With r2SCAN, we obtain for CaNb4O8 (space group Cm) a ratio of the second-greatest to the greatest of the three principal plasma energies of 0.94, a share of sunlight that a flat surface absorbs of 72 %, a transmittance of daylight through a film 10 nm thick of 66 %, a plasmonic quality −ε1/ε2 at 633 nm of 0.00, a reflectance at 633 nm of 21 % and a contrast of the reflectance between polarisations at 633 nm of 1 points.